## CrIr<sub>3</sub> (space group Pm-3m)
PET-OMat-S (machine-learned potential) results
cell volume V (Z = 1): 55.65 Å³

## C<sub>5</sub>Ge<sub>2</sub>Pb<sub>9</sub> (space group R3m)
r2SCAN meta-GGA results
cell volume V (hexagonal axes): 1075 Å³
number of formula units Z: 3
volume per atom: 22.39 Å³